Calculated properties

intermetallic BaLaRuIn2 in P4/mmm, no. 123 by r2SCAN -> nearest neighbours (La–Ru) 2.59 Å, nearest neighbours (Ru–In) 2.70 Å, nearest neighbours (Ba–In) 3.74 Å
Ni3PtAl4 in R3 by r2SCAN -> nearest neighbours (Ni–Al) 2.41 Å, nearest neighbours (Pt–Al) 2.49 Å